Calculated properties

| Compound | Space group | Theory | Remark | Result |
|---|---|---|---|---|
| CoLi2P4O12 | P2/c | hybrid DFT (HSE06) | - | maximum atomic magnetic moment μ_max 2.60 Bohr magnetons; magnetisation μ_0M 0.00 T; ferromagnetic stabilization energy relative to the lowest competing magnetic order -2 meV per magnetic atom |
| NbGd3O7 | Ama2 | DFT (r2SCAN) | the magnetic order is undecided | maximum atomic magnetic moment μ_max 6.87 Bohr magnetons; magnetisation μ_0M 0.00 T; ferromagnetic stabilization energy relative to the lowest competing magnetic order -3 meV per magnetic atom |
| Co9S8 | Fm-3m | DFT (r2SCAN) | the magnetic order is undecided | maximum atomic magnetic moment μ_max 0.29 Bohr magnetons; magnetisation μ_0M 0.00 T; Fermi-level spin polarization magnitude 0.00 %; ferromagnetic stabilization energy relative to the lowest competing magnetic order 0.0 meV per magnetic atom |
| Ca5Fe2N6 | C2/c | DFT (r2SCAN) | - | maximum atomic magnetic moment μ_max 1.57 Bohr magnetons; magnetisation μ_0M 0.00 T; ferromagnetic stabilization energy relative to the lowest competing magnetic order -2 meV per magnetic atom |
| Pd2CoF6 | P42/mnm | r²SCAN+U | - | maximum atomic magnetic moment μ_max 2.61 Bohr magnetons; magnetisation μ_0M 0.00 T; ferromagnetic stabilization energy relative to the lowest competing magnetic order -56 meV per magnetic atom |
| ThCo4Si | P-6m2 | DFT (r2SCAN) | the magnetic order is undecided | maximum atomic magnetic moment μ_max 1.78 Bohr magnetons; magnetisation μ_0M 0.61 T; Fermi-level spin polarization magnitude 42 %; ferromagnetic stabilization energy relative to the lowest competing magnetic order 4 meV per magnetic atom |
| AlMn2Ge2 | Cmmm | DFT (r2SCAN) | - | maximum atomic magnetic moment μ_max 3.84 Bohr magnetons; magnetisation μ_0M 0.00 T; Fermi-level spin polarization magnitude 0.00 %; ferromagnetic stabilization energy relative to the lowest competing magnetic order -90 meV per magnetic atom |
| MgFe2ScN3 | Cm | DFT (r2SCAN) | - | maximum atomic magnetic moment μ_max 2.92 Bohr magnetons; magnetisation μ_0M 0.00 T; ferromagnetic stabilization energy relative to the lowest competing magnetic order -215.2 meV per magnetic atom |
| Mn3BC | Cmcm | DFT (r2SCAN) | - | maximum atomic magnetic moment μ_max 2.56 Bohr magnetons; magnetisation μ_0M 1.79 T; Fermi-level spin polarization magnitude 28 %; ferromagnetic stabilization energy relative to the lowest competing magnetic order 38 meV per magnetic atom |
| Fe4Mo3NbSi3P | Pm | DFT (r2SCAN) | - | maximum atomic magnetic moment μ_max 2.32 Bohr magnetons; magnetisation μ_0M 0.02 T; Fermi-level spin polarization magnitude 5 %; ferromagnetic stabilization energy relative to the lowest competing magnetic order -36 meV per magnetic atom |
| MgTi5O10 | P21 | r²SCAN+U | - | maximum atomic magnetic moment μ_max 0.63 Bohr magnetons; magnetisation μ_0M 0.00 T |
| Fe2MnBaK2O6 | I-42d | r²SCAN+U | - | maximum atomic magnetic moment μ_max 3.91 Bohr magnetons; magnetisation μ_0M 0.00 T; ferromagnetic stabilization energy relative to the lowest competing magnetic order -217 meV per magnetic atom |
| ordered Na0.75Li0.25FeO3 | R3 | DFT (r2SCAN) | - | maximum atomic magnetic moment μ_max 2.32 Bohr magnetons; magnetisation μ_0M 0.00 T; ferromagnetic stabilization energy relative to the lowest competing magnetic order -91 meV per magnetic atom |
| RhAg24Sb7O32 | P1 | DFT (r2SCAN) | the magnetic order is undecided | maximum atomic magnetic moment μ_max 0.66 Bohr magnetons; magnetisation μ_0M 0.03 T; ferromagnetic stabilization energy relative to the lowest competing magnetic order 0.0 meV per magnetic atom |
| UDyN2 | R-3m | DFT (r2SCAN) | 4f moments left out | maximum atomic magnetic moment μ_max 1.73 Bohr magnetons; magnetisation μ_0M 0.00 T; Fermi-level spin polarization magnitude 0.00 %; ferromagnetic stabilization energy relative to the lowest competing magnetic order -23 meV per magnetic atom |
| Ba8V7O22 | R-3m | DFT (r2SCAN) | - | maximum atomic magnetic moment μ_max 1.66 Bohr magnetons; magnetisation μ_0M 0.02 T; ferromagnetic stabilization energy relative to the lowest competing magnetic order -3 meV per magnetic atom |